Computed values

compound & space group & method & remark & result \\
\hline
PtIrW & Pnma, no. 62 & r2SCAN & - & unit cell volume 179.9 Å³; number of atoms in the cell 12; volume per atom 14.99 Å³ \\
ZnPtSr$_{2}$ & Amm2, no. 38 & LDA & - & unit cell volume 211.7 Å³; number of atoms in the cell 8 \\
MoW2Al & Imm2 & PET-MAD-S 1.6 (machine-learned potential) & - & unit cell volume 124.6 Å³; number of atoms in the cell 8; volume per atom 15.57 Å³ \\
AlCu$_{2}$Sr$_{2}$ & R$\bar{3}$m, no. 166 & r2SCAN+rVV10 & - & unit-cell volume (hexagonal axes, 15 atoms) 430.9 Å³; volume per atom 28.73 Å³ \\
rhodochrosite (manganese(II) carbonate) & R$\bar{3}$c, no. 167 & PBEsol & - & unit cell volume (hexagonal axes, 30 atoms) 300.1 Å³ \\
Sn$_{2}$As$_{3}$P & Imm2, no. 44 & r2SCAN & - & cell volume V 649.0 Å³; number of formula units Z 4 \\
ZnCdMg$_{2}$O$_{4}$ & I$\bar{4}$2m, no. 121 & r2SCAN+D3(BJ) & - & unit cell volume 202.5 Å³; number of atoms in the cell 16 \\
AgAuZnCl4 & I-4 & TM & doubtful: it relaxed to a cell whose proportions differ from the given one's by over 8% & volume of the conventional unit cell (Z = 2) 327.0 Å³; volume per atom 23.36 Å³ \\
BiAgSrBa & F$\bar{4}$3m, no. 216 & BLYP & - & unit-cell volume 599.9 Å³; number of formula units Z 4 \\
B$_{6}$N$_{3}$As$_{2}$Sb & Cm, no. 8 & PET-MAD-S 1.6 (machine-learned potential) & - & unit-cell volume (24 atoms) 243.6 Å³; volume per atom 10.15 Å³ \\
GaBiSe & R-3m & r2SCAN+rVV10 & - & cell volume V (hexagonal axes) 461.2 Å³; number of atoms in the cell 18 \\
Cd$_{8}$SeTe$_{7}$ & R3m, no. 160 & MACE-MPA-0 (machine-learned potential) & - & cell volume (hexagonal axes) 1727 Å³; number of formula units Z 3; volume per atom 35.98 Å³ \\
TaW3Mo4 & Pmm2 & r2SCAN & - & volume of the conventional unit cell 130.0 Å³; number of atoms in the cell 8 \\
Al$_{6}$RhSr & P4/mmm, no. 123 & PET-MAD-S 1.6 (machine-learned potential) & - & unit-cell volume 157.1 Å³; number of atoms in the cell 8 \\
Au$_{3}$Pt$_{4}$ & R3, no. 146 & r2SCAN & - & volume of the unit cell (hexagonal axes, Z = 3) 341.0 Å³ \\
SnGe$_{4}$Te$_{5}$ & R3m, no. 160 & HSE06+D3 & - & unit cell volume (hexagonal axes) 849.6 Å³; number of formula units Z 3 \\
Zn$_{4}$LaBa & P6/mmm, no. 191 & HSE12 & - & conventional cell volume 158.3 Å³; number of atoms in the cell 6 \\
SnSiGe$_{2}$ & R3m, no. 160 & PBEsol & - & unit cell volume (hexagonal axes, 12 atoms) 296.8 Å³; volume per atom 24.74 Å³ \\
AgCO$_{2}$N$_{3}$ & Pbcm, no. 57 & r2SCAN & - & unit cell volume 386.7 Å³; number of atoms in the cell 28 \\
TcLi$_{2}$Cl$_{6}$ & P$\bar{3}$1m, no. 162 & r2SCAN & - & conventional cell volume (Z = 1) 184.8 Å³ \\
TiGe$_{3}$N$_{5}$ & R$\bar{3}$m, no. 166 & r2SCAN & - & conventional cell volume (hexagonal axes, 54 atoms) 643.1 Å³ \\
LaLuFe2O6 & R32 & PBEsol & doubtful & cell volume V (hexagonal axes) 322.3 Å³; number of formula units Z 3 \\
ZrScMg & P3m1, no. 156 & PBEsol+SOC & - & cell volume 68.55 Å³; number of formula units Z 1 \\
Cr$_{4}$Li$_{3}$O$_{8}$ & P1, no. 1 & r2SCAN+U & - & unit-cell volume 277.5 Å³; number of atoms in the cell 30; volume per atom 9.250 Å³ \\